We ran hybrid DFT (HSE06) on Ba$_2$ClF$_7$Zn$_2$ [P2$_1$/m, no. 11] and found that its conventional cell volume (Z = 2) is 386.9 Å³ and its volume per atom is 16.12 Å³.
When MnNiSeTe [P3m1, no. 156] is calculated with DFT-PBE, the conventional cell volume (4 atoms) is 75.36 Å³ and the volume per atom is 18.84 Å³.
When AlPtV [P6$_3$/mmc, no. 194] is calculated with DFT (r2SCAN), the conventional cell volume (6 atoms) is 89.27 Å³ and the volume per atom is 14.88 Å³.
When BiCs$_3$O$_3$ [P2$_1$3, no. 198] is calculated with HSEsol, the conventional cell volume (Z = 4) is 764.1 Å³.
When BrCsI$_2$Sn perovskite [P4/mmm, no. 123] is calculated with r2SCAN+D3(BJ), the conventional cell volume (Z = 1) is 223.7 Å³.
We ran DFT-PBE on MoO$_4$Rb$_2$ [C2/m, no. 12] and found that its conventional cell volume (Z = 4) is 606.8 Å³.
When La$_2$O$_7$Si$_2$ [C2/m, no. 12] is calculated with DFT (r2SCAN), the conventional cell volume is 323.4 Å³ and the number of formula units Z is 2.
When Hf$_4$N$_4$Ta [I4/m, no. 87] is calculated with DFT (r2SCAN), the conventional cell volume (18 atoms) is 225.0 Å³.
We ran DFT (r2SCAN) on L21 CuRh$_2$Sn and found that its conventional cell volume (16 atoms) is 233.0 Å³.
We ran DFT (r2SCAN) on D019 InSc$_3$ and found that its conventional cell volume (Z = 2) is 185.8 Å³.
When Be$_4$Ir$_3$Pt [Im$\bar{3}$m, no. 229] is calculated with DFT (r2SCAN), the conventional cell volume is 174.4 Å³ and the number of atoms in the cell is 16.
When Ga2Al2NAs3 [P3m1] is calculated with GFN1-xTB (tight binding), the conventional cell volume (8 atoms) is 161.4 Å³.